Simulation summary

Ag3Mn4ZrO12 in Im-3 | HSE | largest magnitude of the magnetisation integrated over one Mn-centred atomic sphere 3.12 μB | largest magnitude of the magnetisation integrated over one Ag-centred atomic sphere 0.43 μB | largest magnitude of the magnetisation integrated over one O-centred atomic sphere 0.16 μB
YPdBC in P4/nmm | r²SCAN | spectral position of the reflectivity minimum 670 nm | reflectance at the local minimum of the reflection spectrum 39 %
PbZn4SSe4 in R3m, using the CdZn4SSe4 cell parameters | r²SCAN | average nearest-neighbor distance 2.423 angstrom | average Pb-site bond length (4 nearest neighbors) 2.849 angstrom
Y3Ir2In4 in P-6 | r²SCAN | atomic volume 22.6 Å³ per atom
LiPd6Pt in Fm-3m | r²SCAN | heat of formation -0.20 eV per atom
Ti3PtAl2C in Fd-3m | r²SCAN | DOS at the Fermi level 0.85 per eV per atom
NaCu2O2 in Pnma | r²SCAN | O a-axis RMS displacement at 298 K 0.085 angstrom | root-mean-square displacement of oxygen atoms along b at 298 K 0.081 angstrom | u_rms,∥c(O, 298 K) 0.100 angstrom
Sr2ZrTaO6 in C2/m | r²SCAN | magnetic moment 0.00 μ_B/atom
BCAO in R-3, (0001) surface, terminated by a half-occupied layer of Ba, with O beneath | r2SCAN+U | direction-averaged surface stress (tensile positive) -0.3 N/m
Bi12GeO20 in I23, interstitial Bi, in the growth that favours it most | r2SCAN with HSE06 band edges (remark: further charges may be stable) | defect formation energy at mid-gap 2.19 eV
CdPb3SSeTe2 in Cm | r²SCAN | heat of formation -0.56 eV per atom
tetragonal zinc orthotitanate, Zn(i) | the study of a defect (r2SCAN, against HSE06's band edges, with one trapped carrier's self-interaction removed) | ΔHf of the defect at EF = E_VBM + Eg/2 in its most favorable growth limit 0.34 eV | energy to form the interstitial from its elemental reservoir at a mid-gap Fermi level 0.34 eV